First-principles data

r²SCAN+rVV10 shifted to the HSE06 gap gives monoclinic Tl2TaCl6 (C2/m, no. 12) a calculated excess of the optical onset over the energy gap of 0.17 eV, a direct absorption edge (α = 10 μm⁻¹) of 2.58 eV, a linear absorption coefficient (direct transitions, 589 nm) of 1.0 per μm and a theoretical maximum power conversion efficiency of a 0.5 μm thick solar cell from direct absorption of 14.8 %.

r2SCAN gives Sr3Pd7Si2 (R-3m) a density of states at the Fermi level of 0.39 per eV per atom.